First-principles data

Crystal, Space group, Theory, Volume [Å³/atom]
La1 Na1 Se4 Sn2, "P2/m, No. 10", r²SCAN+rVV10, 27.6